First-principles data

According to r2SCAN meta-GGA, NSbTi3 [C2/m, monoclinic] has a field gradient Vzz (Sb) of 8.36 ×10²¹ V/m², a field gradient's asymmetry (Sb) of 0.64, a quadrupole coupling size (Sb) of 110 MHz, a highest NQR line (Sb) of 30.8 MHz, a field gradient Vzz (N) of -1.28 ×10²¹ V/m² and a field gradient's asymmetry (N) of 0.25.
According to r2SCAN+U+rVV10, Rb2CoBr2F2 [C2/m] has a field gradient Vzz (F) of 7.16 ×10²¹ V/m² and a field gradient's asymmetry (F) of 0.40.
According to r2SCAN meta-GGA, Ag2AuCu2Pd2 [C2/m, monoclinic] has a field gradient Vzz (Pd) of -1.61 ×10²¹ V/m², a quadrupole coupling size (Pd) of 25.8 MHz, a highest NQR line (Pd) of 7.73 MHz, a field gradient Vzz (Cu) of -0.28 ×10²¹ V/m² and a field gradient's asymmetry (Cu) of 0.36.
According to r2SCAN meta-GGA, TaNb3Se2 [C2/m] has a field gradient Vzz (Ta) of -18.7 ×10²¹ V/m², a field gradient's asymmetry (Ta) of 0.21, a quadrupole coupling size (Ta) of 1433 MHz and a highest NQR line (Ta) of 306 MHz.
According to r2SCAN meta-GGA, Al2MnNi8 [C2/m, monoclinic] has a field gradient Vzz (Mn) of -0.66 ×10²¹ V/m², a field gradient's asymmetry (Mn) of 0.92, a quadrupole coupling size (Mn) of 5.27 MHz, a highest NQR line (Mn) of 1.41 MHz, a field gradient Vzz (Al) of -0.63 ×10²¹ V/m² and a field gradient's asymmetry (Al) of 0.80.
According to r2SCAN+rVV10, AgBa2Pd3Sb4 [P-4m2, tetragonal] has a field gradient Vzz (Ba) of 2.36 ×10²¹ V/m², a field gradient's asymmetry (Ba) of 0.78, a quadrupole coupling size (Ba) of 13.5 MHz, a highest NQR line (Ba) of 7.37 MHz, a field gradient Vzz (Ag) of -0.18 ×10²¹ V/m² and a field gradient's asymmetry (Ag) of 0.00.
According to r2SCAN+rVV10, CuSe2Te2 [C2/c, monoclinic] has a field gradient Vzz (Cu) of 0.37 ×10²¹ V/m², a field gradient's asymmetry (Cu) of 0.37, a quadrupole coupling size (Cu) of 1.96 MHz, a highest NQR line (Cu) of 1.00 MHz, a field gradient Vzz (Te) of -69.4 ×10²¹ V/m² and a field gradient's asymmetry (Te) of 0.37.
At the r2SCAN meta-GGA level, Ni5Si3 [P63/mcm, hexagonal] shows a field gradient Vzz (Si) of 3.17 ×10²¹ V/m² and a field gradient's asymmetry (Si) of 0.24.
According to r2SCAN meta-GGA, AgAs2Nd [P4/nmm, tetragonal] has a field gradient Vzz (Ag) of 0.27 ×10²¹ V/m² and a field gradient's asymmetry (Ag) of 0.00.
According to r2SCAN+rVV10, K3BiTe3 [P213] has a field gradient Vzz (Bi) of -20.2 ×10²¹ V/m², a field gradient's asymmetry (Bi) of 0.00, a quadrupole coupling size (Bi) of 206 MHz, a highest NQR line (Bi) of 34.3 MHz, a field gradient Vzz (Te) of 52.5 ×10²¹ V/m² and a field gradient's asymmetry (Te) of 0.16.
According to r2SCAN meta-GGA, Mg3Ag4Zn2 [C2/m] has a field gradient Vzz (Zn) of 0.39 ×10²¹ V/m², a field gradient's asymmetry (Zn) of 0.16, a quadrupole coupling size (Zn) of 1.15 MHz and a highest NQR line (Zn) of 0.343 MHz.
According to r2SCAN+U+rVV10, Cl6CsCuTl [C2, monoclinic] has a field gradient Vzz (Cs) of -6.31 ×10²¹ V/m², a field gradient's asymmetry (Cs) of 0.05, a quadrupole coupling size (Cs) of 0.524 MHz, a highest NQR line (Cs) of 0.112 MHz, a field gradient Vzz (Tl) of -12.8 ×10²¹ V/m² and a field gradient's asymmetry (Tl) of 0.85.